orthorhombic FeB2 in Pmmn, no. 59 (compare: mixture) was studied in RPBE, where its GGA-RPBE energy gap equals 0.00 eV.